We ran PET-OMat-S (machine-learned potential) on MnFe$_{2}$CoNi$_{6}$ (P2$_{1}$/m, no. 11) and found that its unit cell volume is 224.2 Å³ and its number of formula units Z is 2.
When Ca3Cd2Al (P4/mmm) is calculated with BEEF-vdW, the volume of the conventional unit cell (6 atoms) is 169.2 Å³ and the volume per atom is 28.20 Å³.
We ran MS2 on Ruddlesden–Popper Sr$_{3}$Ti$_{2}$O$_{7}$ (I4/mmm, no. 139) and found that its volume of the conventional unit cell is 309.1 Å³, its number of atoms in the cell is 24 and its volume per atom is 12.88 Å³.
We ran r²SCAN+rVV10 on AuSe$_{2}$ (P-3m1, no. 164) and found that its conventional cell volume is 61.74 Å³ and its number of formula units Z is 1.
When AuAsTe (C2/m, no. 12) is calculated with PET-OMAD-S (machine-learned potential), the unit cell volume is 294.8 Å³, the number of formula units Z is 4 and the volume per atom is 24.57 Å³.
We ran DFT-r2SCAN on ScIn5N6 (P3m1) and found that its volume of the conventional unit cell (12 atoms) is 184.5 Å³ and its volume per atom is 15.38 Å³.
We ran r²SCAN+rVV10 on SrCaI$_{4}$ (P2/m, no. 10) and found that its cell volume is 256.2 Å³ and its number of formula units Z is 1.
When InGa7Sb8 (F-43m) is calculated with r²SCAN+rVV10, the volume of the conventional unit cell is 1869 Å³ and the number of formula units Z is 4.
We ran DFT (LDA) on Sr$_{3}$Ag$_{2}$Mg$_{2}$P$_{4}$ (P-3m1, no. 164) and found that its conventional cell volume is 242.3 Å³ and its number of formula units Z is 1.
We ran PET-OMat-S (machine-learned potential) on Fe$_{3}$CoNi$_{3}$ (Cm, no. 8) and found that its cell volume V is 156.6 Å³, its number of atoms in the cell is 14 and its volume per atom is 11.18 Å³.
We ran r²SCANh on AgCu2PSe4 (I-42m) and found that its unit cell volume (16 atoms) is 347.6 Å³.
We ran DFT-PBEsol on CoNi2 (P-3m1) and found that its unit-cell volume (3 atoms) is 31.12 Å³.
When TiFeH2 (Pmma) is calculated with MACE-MPA-0 (machine-learned potential), the conventional cell volume is 61.44 Å³ and the number of atoms in the cell is 8.
We ran DFT-PBE on B2 PdIn and found that its volume of the unit cell is 36.10 Å³, its number of atoms in the cell is 2 and its volume per atom is 18.05 Å³.
We ran DFT-r2SCAN on InGa$_{3}$NP$_{2}$As (Pmm2, no. 25) and found that its unit-cell volume is 155.9 Å³ and its number of atoms in the cell is 8.
We ran PBEsol+D3(BJ) on Sr3ZnGa3Si2 (P-62m) and found that its cell volume V is 193.9 Å³ and its number of formula units Z is 1.
When Er$_{8}$AgAl$_{7}$O$_{24}$ (P-1, no. 2) is calculated with r²SCAN0, the cell volume V (Z = 1) is 405.2 Å³.
We ran SevenNet-0 (machine-learned potential) on KZn2BO3Cl2 (No. 155) and found that its cell volume (hexagonal axes) is 582.2 Å³, its number of atoms in the cell is 27 and its volume per atom is 21.56 Å³.
We ran SCAN on rock-salt TiN (Fm-3m) and found that its unit cell volume is 75.92 Å³ and its number of atoms in the cell is 8.
When SrPtAl (P-6m2, no. 187) is calculated with PET-OMat-S (machine-learned potential), the unit cell volume (Z = 1) is 75.18 Å³.
We ran DFT-r2SCAN on Ag$_{2}$HgSiS$_{2}$Te$_{2}$ (Fmm2, no. 42) and found that its cell volume V (Z = 4) is 872.4 Å³ and its volume per atom is 27.26 Å³.
When silver bismuth disulfide (P-4m2, no. 115) is calculated with CAM-B3LYP, the unit cell volume is 115.7 Å³, the number of formula units Z is 1 and the volume per atom is 28.92 Å³.
We ran r²SCAN+rVV10 on silver perrhenate (Pnma, no. 62) and found that its unit-cell volume (24 atoms) is 348.7 Å³.
We ran DFT-PBEsol on Mn5C3 (I4/mcm) and found that its conventional cell volume is 255.6 Å³ and its number of formula units Z is 4.